DFT results

Task: estimate the DFT (r2SCAN) result for Hf2Sn (Cmmm).
Answer: conventional cell volume (12 atoms) 258.1 Å³